DFT results

## ytterbium borate (No. 167), at 300 K
DFT-r2SCAN results
phonon frequency at which cumulative κ_lat reaches 50% of the total: 60 cm^-1
phonon frequency at which cumulative κ_lat reaches 90% of the total: 155 cm^-1

## RaAc2PtO5 (No. 127), at 600 K
DFT-r2SCAN results
phonon frequency at which cumulative κ_lat reaches 50% of the total: 64 cm^-1
phonon frequency at which cumulative κ_lat reaches 90% of the total: 293 cm^-1

## Sr5SeS4 (No. 12), at 300 K
r²SCAN+rVV10 results
phonon frequency at which cumulative κ_lat reaches 50% of the total: 58 cm^-1
phonon frequency at which cumulative κ_lat reaches 90% of the total: 125 cm^-1

## As2OS2 (No. 1), at 300 K
r²SCAN+rVV10 results
phonon frequency at which cumulative κ_lat reaches 50% of the total: 38 cm^-1
phonon frequency at which cumulative κ_lat reaches 90% of the total: 299 cm^-1

## HfTiS4 (No. 10), at 300 K
r²SCAN+rVV10 results
phonon frequency at which cumulative κ_lat reaches 50% of the total: 41 cm^-1
phonon frequency at which cumulative κ_lat reaches 90% of the total: 134 cm^-1

## SrRuTeO6 (No. 149), at 300 K
DFT-r2SCAN results
phonon frequency at which cumulative κ_lat reaches 50% of the total: 67 cm^-1
phonon frequency at which cumulative κ_lat reaches 90% of the total: 163 cm^-1

## Ca4RuO6 (No. 167), at 300 K
DFT-r2SCAN results
phonon frequency at which cumulative κ_lat reaches 50% of the total: 80 cm^-1
phonon frequency at which cumulative κ_lat reaches 90% of the total: 244 cm^-1

## Cs2CuNbSe4 (Fddd), at 300 K
r²SCAN+rVV10 results
phonon frequency at which cumulative κ_lat reaches 50% of the total: 29 cm^-1
phonon frequency at which cumulative κ_lat reaches 90% of the total: 101 cm^-1

## lanthanum aluminate (No. 74), at 600 K
DFT-r2SCAN results
phonon frequency at which cumulative κ_lat reaches 50% of the total: 237 cm^-1
phonon frequency at which cumulative κ_lat reaches 90% of the total: 499 cm^-1

## O3-potassium chromium disulfide, at 600 K
DFT-r2SCAN results
phonon frequency at which cumulative κ_lat reaches 50% of the total: 95 cm^-1
phonon frequency at which cumulative κ_lat reaches 90% of the total: 215 cm^-1

## Zn2VN3 (No. 36), at 600 K
DFT-r2SCAN results
phonon frequency at which cumulative κ_lat reaches 50% of the total: 64 cm^-1
phonon frequency at which cumulative κ_lat reaches 90% of the total: 121 cm^-1

## I-copper tungsten sulfide (No. 121), at 600 K
r²SCAN+rVV10 results
phonon frequency at which cumulative κ_lat reaches 50% of the total: 45 cm^-1
phonon frequency at which cumulative κ_lat reaches 90% of the total: 109 cm^-1

## Ba4PtTi2O10 (No. 64), at 300 K
DFT-r2SCAN results
phonon frequency at which cumulative κ_lat reaches 50% of the total: 49 cm^-1
phonon frequency at which cumulative κ_lat reaches 90% of the total: 346 cm^-1

## BaPr2In2O7 (P42/mnm), at 300 K
DFT-r2SCAN results
phonon frequency at which cumulative κ_lat reaches 50% of the total: 47 cm^-1
phonon frequency at which cumulative κ_lat reaches 90% of the total: 178 cm^-1

## BaCa2Ti2H14 (No. 139), at 600 K
DFT-r2SCAN results
phonon frequency at which cumulative κ_lat reaches 50% of the total: 65 cm^-1
phonon frequency at which cumulative κ_lat reaches 90% of the total: 185 cm^-1

## MoO(SO4) (No. 2), at 300 K
r²SCAN+U results
phonon frequency at which cumulative κ_lat reaches 50% of the total: 52 cm^-1

## U2(C2O4)F6·2H2O (No. 15), at 300 K
r²SCAN+U results
phonon frequency at which cumulative κ_lat reaches 50% of the total: 39 cm^-1
phonon frequency at which cumulative κ_lat reaches 90% of the total: 104 cm^-1

## Ba3Mg2Sb4 (No. 12), at 300 K
r²SCAN+rVV10 results
phonon frequency at which cumulative κ_lat reaches 50% of the total: 43 cm^-1
phonon frequency at which cumulative κ_lat reaches 90% of the total: 83 cm^-1

## pyrite iron disulfide (No. 205), at 600 K
DFT-r2SCAN results
phonon frequency at which cumulative κ_lat reaches 50% of the total: 180 cm^-1
phonon frequency at which cumulative κ_lat reaches 90% of the total: 311 cm^-1

## Sr2TeF2 (No. 139), at 300 K
DFT-r2SCAN results
phonon frequency at which cumulative κ_lat reaches 50% of the total: 61 cm^-1
phonon frequency at which cumulative κ_lat reaches 90% of the total: 167 cm^-1

## Sr2CaP2 (Cmc21), at 300 K
r²SCAN+rVV10 results
phonon frequency at which cumulative κ_lat reaches 50% of the total: 38 cm^-1
phonon frequency at which cumulative κ_lat reaches 90% of the total: 137 cm^-1

## AuAlSe2 (No. 84), at 600 K
r²SCAN+rVV10 results
phonon frequency at which cumulative κ_lat reaches 50% of the total: 31 cm^-1
phonon frequency at which cumulative κ_lat reaches 90% of the total: 146 cm^-1

## benitoite-type TlGe3TaO9, at 300 K
DFT-r2SCAN results
phonon frequency at which cumulative κ_lat reaches 50% of the total: 118 cm^-1
phonon frequency at which cumulative κ_lat reaches 90% of the total: 307 cm^-1

## K2SrV4O12 (No. 125), at 300 K
DFT-r2SCAN results
phonon frequency at which cumulative κ_lat reaches 50% of the total: 57 cm^-1
phonon frequency at which cumulative κ_lat reaches 90% of the total: 313 cm^-1